{"formula": "monoclinic MgICl", "sg": "P2₁/m, monoclinic", "xc": "r2SCAN+rVV10", "electron mass (at 3° from the normal to the ab plane) [m_e]": 0.44, "electron mass (across that direction) [m_e]": 0.34}
{"formula": "C13H15BrF4N2", "sg": "Cc", "xc": "r2SCAN+rVV10", "electron mass (along a) [m_e]": 2.8, "electron mass (along b) [m_e]": 4.1}
{"formula": "RbKFeO3", "sg": "P-1", "xc": "r2SCAN+U", "electron mass (at 4° from a) [m_e]": 1.5, "electron mass (at 13° from b) [m_e]": 9.3}
{"formula": "trigonal CsHo(SeO₄)₂", "sg": "P-3, trigonal", "xc": "r2SCAN", "electron mass (in the ab plane) [m_e]": 0.59, "electron mass (along c) [m_e]": 0.72}
{"formula": "orthorhombic Sr₃Se₂S", "sg": "Immm, orthorhombic", "xc": "r2SCAN+rVV10", "electron mass (along b) [m_e]": 0.38, "electron mass (along a) [m_e]": 0.41, "electron mass (along c) [m_e]": 0.42}
{"formula": "trigonal Ba₃Si₆O₉N₄", "sg": "P3, trigonal", "xc": "r2SCAN", "electron mass (in the ab plane) [m_e]": 0.48, "electron mass (along c) [m_e]": 0.42}
{"formula": "tetragonal AgIn₂AsTe₂", "sg": "I-4m2, tetragonal", "xc": "r2SCAN+rVV10", "electron mass (in the ab plane) [m_e]": 0.029, "electron mass (along c) [m_e]": 0.053}
{"formula": "CsLiVCl6", "sg": "P312", "xc": "r2SCAN+U+rVV10", "electron mass (in the ab plane) [m_e]": 16, "electron mass (along c) [m_e]": 21}
{"formula": "tetragonal PbHg₄F₁₀", "sg": "I4/m, tetragonal", "xc": "r2SCAN", "electron mass (in the ab plane) [m_e]": 1.6, "electron mass (along c) [m_e]": 1.1}
{"formula": "Ba3CrN4", "sg": "Pnma", "xc": "r2SCAN", "electron mass (along a) [m_e]": 1.2, "electron mass (along b) [m_e]": 1.8, "electron mass (along c) [m_e]": 2.0}
{"formula": "Pd2OF2", "sg": "P1", "xc": "r2SCAN", "electron mass (at 23° from [1−10]) [m_e]": 1.2, "electron mass (at 10° from [11−1]) [m_e]": 3.3, "electron mass (at 14° from [011]) [m_e]": 5.1}
{"formula": "monoclinic CaMnO₂Br", "sg": "C2/m, monoclinic", "xc": "r2SCAN+U", "electron mass (along b) [m_e]": 0.47, "electron mass (at 4° from a) [m_e]": 4.8, "electron mass (at 4° from the normal to the ab plane) [m_e]": 24}
{"formula": "KAl(CO3)2", "sg": "R-3", "xc": "r2SCAN", "electron mass (in the ab plane) [m_e]": 1.2, "electron mass (along c) [m_e]": 2.0}
{"formula": "monoclinic FeBrO₂", "sg": "P2/c, monoclinic", "xc": "r2SCAN+U", "electron mass (at 7° from [101]) [m_e]": 1.0, "electron mass (along b) [m_e]": 4.5, "electron mass (at 2° from [10−1]) [m_e]": 7.4}
{"formula": "monoclinic C₈H₁₂Cl₂N₆O₄", "sg": "C2/c, monoclinic", "xc": "r2SCAN+rVV10", "electron mass (along b) [m_e]": 4.9}
{"formula": "Cs2S", "sg": "P63/mmc", "xc": "r2SCAN+rVV10", "electron mass (in the ab plane) [m_e]": 0.74, "electron mass (along c) [m_e]": 0.26}